formula	symmetry	system	method	remark	result
ordered Rb<sub>0.5</sub>K<sub>1.5</sub>TlI<sub>3</sub>	C2	-	HSE06	-	calculated band gap E<sub>g</sub> 4.11 eV
C<sub>6</sub>H<sub>5</sub>IN<sub>2</sub>O<sub>2</sub>	P-1	-	r2SCAN+rVV10	-	energy above hull (E<sub>hull</sub>) 424 meV/atom; cohesive energy of the solid 4.74 eV/atom; density ρ 2.39 g cm⁻³; spin-orbit-corrected formation energy per atom -0.070 eV/atom
Sn<sub>4</sub>AgRh<sub>3</sub>Sr<sub>2</sub>	P-4m2	-	r2SCAN	-	Re(ε) at 633 nm -6.6; absorptive part ε<sub>2</sub> of the complex permittivity for 633 nm light 11
ZnPdNiTi	I-4m2	-	r2SCAN	-	calculated band gap E<sub>g</sub> 0.00 eV
CuYI	P-3m1	-	r2SCAN+rVV10	-	net magnetic moment μ 0.00 μB per atom
TaMnTe<sub>4</sub>	C2/m	-	r2SCAN+rVV10	-	out-of-plane distance between a layer's outermost nuclei 3.42 Å; interlayer distance in the bulk crystal 6.49 Å; nearest atom-pair distance across the interlayer gap 3.84 Å
bridgmanite (magnesium metasilicate)	Pnma	holes in the valence band	r2SCAN + SOC	-	(PF/τ)_max (300 K) 22 ×10¹⁰ W/(m K² s); (PF/τ)_max (600 K) 45 ×10¹⁰ W/(m K² s); (PF/τ)_max (900 K) 53 ×10¹⁰ W/(m K² s)
Sr2ScSbO6	I4/m	-	r2SCAN	-	mean Sr Bader volume 16.2 Å³; mean Sc Bader volume 8.1 Å³; mean Sb Bader volume 8.5 Å³; mean O Bader volume 13.5 Å³
Mo<sub>0.5</sub>W<sub>0.5</sub>S<sub>2</sub>/PtTe<sub>2</sub> bilayer	-	-	r2SCAN+rVV10 with HSE06 band edges	this method failed a lab check: barrier for holes	VBO (PtTe<sub>2</sub> − Mo<sub>0.5</sub>W<sub>0.5</sub>S<sub>2</sub>) 1.42 eV
Ga<sub>9</sub>Ni<sub>2</sub>Y<sub>3</sub>	Immm	-	r2SCAN	-	4d-projected electron count per Y site in the occupied bands 2.2; E<sub>F</sub>-referenced center of mass of the occupied Y 4d partial DOS -2.56 eV; 3d-projected electron count per Ni site in the occupied bands 8.9; E<sub>F</sub>-referenced center of mass of the occupied Ni 3d partial DOS -1.97 eV; 4s-projected electron count per Ga site in the occupied bands 1.0; E<sub>F</sub>-referenced center of mass of the occupied Ga 4s partial DOS -7.06 eV
CsLiZnCl4	P21/m	-	r2SCAN+rVV10	-	m<sub>e</sub>* (DOS) 0.47 m₀; N<sub>c</sub> at 300 K 8.1e+18 per cm³; gap to the next-higher conduction band 0.99 eV; hole effective mass m<sub>p</sub>* 1.8 m₀; valence-band density-of-states effective mass 4.7 m₀; VB effective density of states at 300 K 2.6e+20 per cm³
Ni/AlGaAs<sub>2</sub>(001) contact	-	-	r2SCAN with HSE06 band edges	this method failed a lab check: a barrier's change between two contacts on one III–V crystal; this method failed a lab check: a barrier's change between two nitrides or other such compounds on Si or Ge	φ<sub>Bn</sub> 0.957 eV; φ<sub>Bp</sub> 0.782 eV
W<sub>2</sub>AgYO<sub>8</sub>	C2/m	-	r2SCAN	-	atomic volume 12.7 Å³ per atom
Al<sub>2</sub>Ba<sub>3</sub>	P-3m1	lattice fixed to that of Ba<sub>3</sub>Mg<sub>2</sub>	HSE06	-	calculated band gap E<sub>g</sub> 0.00 eV
ZnPt<sub>5</sub>V<sub>4</sub>	P4/mmm	-	r2SCAN	-	V-3d N(E<sub>F</sub>) per eV per V atom 1.19; Pt-5d N(E<sub>F</sub>) per eV per Pt atom 0.22; Zn-3d N(E<sub>F</sub>) per eV per Zn atom 0.007
ordered Sc<sub>3</sub>Si<sub>0.5</sub>Ge<sub>0.5</sub>C	Fm-3m	+1.6% isotropic strain within the (001) plane	LDA	-	lowest zone-centre optic mode frequency (negative when imaginary) 80.81 1/cm
InAg<sub>2</sub>AsSe<sub>4</sub>	I-4	lattice fixed to that of Ag<sub>2</sub>InAsTe<sub>4</sub>	HSE06	-	nearest-neighbor distance averaged over all atoms 2.753 Å; avg. NN distance at the Se site (4 neighbors) 2.811 Å
strontium indium sulfide	Fddd	fluorine-on-sulfur substitution (F<sub>S</sub>), 32h site at (0.0, 0.09, 0.5), under the most favorable growth conditions for the defect	r2SCAN+rVV10 with HSE06 band edges	-	E<sub>form</sub> at the VBM (q = +1) -0.36 eV; E<sub>form</sub> at the VBM (q = -1) 4.46 eV
SnMnAg<sub>2</sub>S<sub>4</sub>	I-42m	-	r2SCAN	-	valence-band separation E<sub>v1</sub> − E<sub>v2</sub> within the VBM spin channel 0.00 eV
Pt<sub>4</sub>NbHf	C2/m	-	r2SCAN	-	Hf-site V<sub>zz</sub> -2.69 ×10²¹ V/m²; Hf quadrupolar coupling magnitude 219 MHz; maximum hafnium nuclear quadrupole resonance (NQR) frequency 46.8 MHz; Nb-site V<sub>zz</sub> 1.36 ×10²¹ V/m²; niobium electric field gradient (EFG) asymmetry parameter 0.43
CrIrI6	C2	-	r2SCAN+U+rVV10	-	magnitude of m<sub>s</sub>(Cr) with SOC 3.18 Bohr magnetons; total spin magnetization with SOC 3.02 μB per formula unit
Au<sub>3</sub>RhCa<sub>2</sub>Ge<sub>4</sub>	P-4m2	-	r2SCAN	-	distance between the nearest gold and germanium atoms 2.49 Å; distance between the nearest rhodium and germanium atoms 2.53 Å; distance between the nearest calcium and gold atoms 3.25 Å
SnAu<sub>3</sub>Y<sub>2</sub>	Pmm2	-	r2SCAN	-	volume-normalized absorption cross section of a small nanosphere in water (400–700 nm) 20 μm²/μm³; volume-normalized absorption cross section of a small nanosphere in water (700–1350 nm) 7.0 μm²/μm³
Co2FeAl0.75Si0.25	Fm-3m	random alloy	r2SCAN	-	ΔH<sub>f</sub> -0.41 eV/atom
Bi<sub>2</sub>Ba<sub>4</sub>O	I4mm	hydrogen interstitial (H<sub>i</sub>), at the chemical potential limit most favorable to the defect	r2SCAN+rVV10 with HSE06 band edges	-	formation energy ΔE<sub>f</sub> with the Fermi level at the center of the bandgap 1.00 eV
α-strontium metasilicate	C2/c	-	r2SCAN+rVV10	-	highest AO figure of merit for longitudinal acoustic waves 0.87 10⁻¹⁵ s³/kg; max. Brillouin FOM (n⁷p²/ρv) 46.1 10⁻⁹ m² s/kg; pressure dependence of the mean index of refraction d⟨n⟩/dP 3.55 10⁻³ per GPa; stress-optical constant C<sub>max</sub> 3.17 per TPa
bismuth octaborate	P-1	holes in the valence band	HSE06 + SOC	-	thermopower at 900 K for a doping level of 1e+18 cm⁻³ 658 μV/K; thermopower at 900 K for a doping level of 1e+19 cm⁻³ 460 μV/K; thermopower at 900 K for a doping level of 1e+20 cm⁻³ 264 μV/K; thermopower at 900 K for a doping level of 1e+21 cm⁻³ 97 μV/K
NbV4Mo	F-43m	-	r2SCAN	metallic, and in good metals electrons carry most of the heat	κ<sub>e</sub> (Wiedemann–Franz, 300 K) 46 W/(m K); ratio of bulk to shear moduli (K/G) 2.88; longitudinal acoustic velocity 6.48 km s⁻¹; shear sound velocity 3.16 km s⁻¹; average speed of sound 3.55 km s⁻¹; Debye temperature θ<sub>D</sub> 432 K; theoretical minimum κ<sub>L</sub> 1.2 W/(m K)
Ag<sub>2</sub>SiSe<sub>3</sub>	P2<sub>1</sub>/c	-3.6% axial strain along [010] at fixed cross-section	r2SCAN	without LO-TO splitting	highest-frequency Γ mode without LO–TO splitting 470 1/cm
CuCo<sub>2</sub>P<sub>2</sub>O<sub>8</sub>	P-1	absolute temperature 300 K	r2SCAN+U	-	Λ<sub>median</sub> of heat-carrying phonons 56 nm; median velocity of the phonons responsible for heat conduction 3.0 km s⁻¹; τ<sub>median</sub> of heat-conducting phonons 14 ps
Y2CuGe6	Amm2	-	r2SCAN	-	mean Y Bader volume 15.7 Å³; mean Cu Bader volume 14.2 Å³; mean Ge Bader volume 21.6 Å³
K3TiV2O8	C2/m	-	r2SCAN+U	-	energy above hull (E<sub>hull</sub>) 31 meV/atom; density ρ 3.18 g cm⁻³